Simulation summary

crystal & space group & theory & remark & net moment [μB/formula unit] \\
\hline
FeBeSi & Fdd2 & r²SCAN & - & 0.00 \\
Na6IrO6 & R-3 & r²SCAN & - & 0.00 \\
EuGeRuO$_{6}$ & P312 & r²SCAN & - & 0.00 \\
K$_{6}$AgPt$_{2}$(HSO$_{3}$)(SO$_{3}$)$_{3}$Cl$_{4}$ & P1 & r²SCAN & - & 0.00 \\
MnCo2In & Fm-3m & LDA & other calculations of this phase find no net moment & 4.20 \\
antiperovskite Ni$_{3}$InN & - & r²SCAN & - & 0.00 \\
MnNi$_{4}$Si$_{2}$Ge$_{4}$ & I$\bar{4}$2m & HSE & another spin order may be lower & 4.58 \\
KAgY$_{2}$S$_{4}$ & R$\bar{3}$m & r²SCAN & - & 0.00 \\
Li2CuSi & F-43m & r²SCAN & - & 0.00 \\
Y$_{4}$Si$_{3}$H$_{4}$Br$_{4}$F$_{10}$ & P$\bar{1}$ & r²SCAN & - & 0.00 \\
Hg$_{3}$S$_{2}$ & P3$_{2}$21 & HSE06+D3 & - & 0.00 \\
TaV$_{4}$C$_{5}$ & I4/m & r²SCAN & - & 0.00 \\
Nb2GaC MAX phase & P63/mmc & r²SCAN & - & 0.00 \\
double perovskite Na$_{2}$LiAlH$_{6}$ & - & r2SCAN+rVV10 & - & 0.00 \\
Zn$_{12}$TiS$_{13}$ & I$\bar{4}$ & HSE & the magnetic order is undecided & 0.00 \\
Mg$_{4}$Te$_{3}$S & Pmn2$_{1}$ & r2SCAN+rVV10 & - & 0.00 \\
Co2PdSiO4 & Fmm2 & r2SCAN+rVV10 & another spin order may be lower & 6.0 \\
Nb$_{3}$Co$_{8}$Al & Pmmm & GGA-PBEsol & - & 0.35 \\
tetragonal RbK2MoSe4 & #121 & GGA-PBEsol & another spin order may be lower & 0.87 \\
Be3ReO3N2H & Pm & r2SCAN+rVV10 & - & 0.00 \\
matlockite-type terbium oxychloride & - & r²SCAN & other calculations of this phase find no net moment & 6.0 \\
RhNi$_{7}$ & Fm$\bar{3}$m & GGA-PBEsol & - & 5.28 \\
WAl$_{4}$ & Cmmm & GGA-PBEsol & - & 0.00 \\
CdPtO$_{3}$ & R$\bar{3}$ & HSE & - & 0.00 \\